Calculated properties

| Compound | Symmetry | Theory | ΔH$_f$ [eV atom⁻¹] |
|---|---|---|---|
| tetragonal KSn$_2$Cl$_5$ | I4/mcm | r2SCAN+rVV10 | -1.51 |
| CaCu2Te2 | P-3m1 | r2SCAN meta-GGA | -0.73 |